Simulation summary

Formula  Symmetry  Case  Functional  Remark  Result
WTaTi2N2  P4mm, tetragonal  -  LDA  -  enthalpy of formation -0.8 eV/atom
HfAl2O5  Cmcm, orthorhombic  electron carriers  HSE06 with spin–orbit coupling  -  thermopower S with 1e+18 carriers/cm³ at 300 K -390 uV/K; thermopower S with 1e+19 carriers/cm³ at 300 K -203 uV/K; thermopower S with 1e+20 carriers/cm³ at 300 K -100 uV/K; thermopower S with 1e+21 carriers/cm³ at 300 K -55 uV/K
BaRuGe3  I4mm  -  r²SCAN  -  nearest-neighbour Ru–Ge distance 2.42 Å; nearest-neighbour Ba–Ge distance 3.35 Å
Al2BeSiN4(112) surface  I-4, tetragonal  -  r2SCAN+rVV10  -  E_surf 3.2 J m-2
Im-3m Li(110) on Aem2 Ta3S2(010)  -  -  r2SCAN+rVV10  -  W_sep 1.40 J m-2; minimum interfacial distance 2.27 Å; work function difference (film minus the substrate) -1.64 eV
H-phase AlTi2C  -  -  r²SCAN  -  resistivity–mean free path product along the worst axis 53.4 ×10⁻¹⁶ Ω m²
Hf3CuN4  Pm-3m, cubic  -  HSE06  -  Poisson's ratio ν_H in the Hill approximation 0.260; longitudinal sound speed in the polycrystalline material 6.204 km/s; v_t (polycrystal) 3.535 km/s; elastic Debye temperature θ_D 522.4 K
beta-Co2As2O7  C2/m, monoclinic  P = 5 GPa  TM  -  max. atomic spin moment m_s 2.677 μ_B
SrP7  P21/c, monoclinic  -  r2SCAN with spin–orbit coupling  -  hole-band spin splitting 0.00 meV; valence-band spin-splitting strength α_v 0.00 eV Å; SOC-induced conduction-band spin splitting 0.00 meV; coefficient α of the linear-in-k spin splitting in the conduction band 0.00 eV Å
amorphous Sn71Zr15Zn14 oxide  -  -  r²SCAN  a learned potential made the glass  static dielectric constant ε_0 14.9
44.6HfO2-15.3Ta2O5-28SiO2-12.1La2O3 glass (mol%)  -  -  r2SCAN with HSE06's shift  a learned potential made the glass  calculated Tauc band gap 5.235 eV; n(633 nm) 1.956
ordered Sc0.75Al0.25N  P63mc, hexagonal  -  r²SCAN  -  net magnetization 0.0 μB per atom
In2Li2SiSe6  Cc, monoclinic  point defect In_Si  r2SCAN+rVV10 with HSE06 band edges  -  emission linewidth at 300 K for electron capture by the 0 charge state 0.36 eV
α-Ge  -  point defect F_Ge, in the growth environment that most promotes this defect  r2SCAN with HSE06 band edges  further charges may be stable  formation energy at the VBM for charge state +1 2.84 eV; formation energy at the VBM for charge state 0 2.94 eV; formation energy at the VBM for charge state -3 4.22 eV
TiFeIrAl  F-43m  B on Al's site, in the growth that favours it most  r2SCAN with HSE06 band edges  -  formation energy at the VBM for charge state 0 2.89 eV
Ga2Be4Th5Ge2Si3  P-6m2, hexagonal  -  r²SCAN  -  mean atomic volume 20 Å^3/atom
AlAuLi  P63/mmc, hexagonal  -  r²SCAN  -  average partial charge on lithium by Bader partitioning 0.86 e; average partial charge on gold by Bader partitioning -2.44 e; average partial charge on aluminum by Bader partitioning 1.59 e
La2Pt7Al12  P-6  -  r²SCAN  -  mean ε2 over 800–2500 nm (interband only, no Drude term) 40
SnPb4S3Se2(100) surface  Imm2, orthorhombic  film 8.4 angstroms in thickness  HSE06  -  surface ionization potential 4.9 eV
C14H26MgO20S2  P-1, triclinic  -  r2SCAN+rVV10  -  nearest-neighbour H–O distance 0.96 Å; nearest-neighbour H–C distance 1.08 Å; nearest-neighbour C–O distance 1.24 Å; minimum C–C interatomic distance 1.38 Å; nearest-neighbour O–S distance 1.46 Å; nearest-neighbour Mg–O distance 2.05 Å
ordered CdSnSb1.5P0.5  C2, monoclinic  -  r2SCAN+rVV10  -  stiffness matrix element C44 28.4 GPa; stiffness matrix element C55 19.4 GPa; stiffness matrix element C66 30.8 GPa; stiffness matrix element C15 -7.4 GPa; stiffness matrix element C25 0.9 GPa; stiffness matrix element C35 7.6 GPa
In3Ag2  P4/mbm, tetragonal  -  r²SCAN  -  mean atomic volume 23 Å^3/atom
Ba2FeTaO6  Fm-3m  (100) surface, ending in FeTaO4 over Ba2O2, from the bulk band edges  HSE06  -  surface ionization potential 7.4 eV
C14H10ClNO3S  P-1  -  r2SCAN+rVV10  -  nitrogen 2p occupation number per atom 3.2; barycentre of the filled part of the N 2p band referenced to the valence band edge E_v -4.85 eV; sulfur 3p occupation number per atom 1.5; barycentre of the filled part of the S 3p band referenced to the valence band edge E_v -7.63 eV; chlorine 3p occupation number per atom 5.1; barycentre of the filled part of the Cl 3p band referenced to the valence band edge E_v -2.95 eV